Simulation summary

At the vdW-DF-C09 level, the strontium lead chloride SrPbCl4 (space group No. 129) shows a unit-cell volume of 308.5 Å³ and a number of formula units Z of 2.